Calculated properties

Compound	Theory	Remark	Result
amorphous Sn59Zn41 oxide	r2SCAN+rVV10	a learned potential made the glass	mean Z*_O -2.07 e; mean Z*_Sn 4.03 e; mean Z*_Zn 2.23 e
amorphous Si₀.₄₈Te₀.₂₃Se₀.₂₉	r2SCAN+rVV10	a learned potential made the glass	mean Z*_Se -1.39 e; mean Z*_Si 1.27 e; mean Z*_Te -0.88 e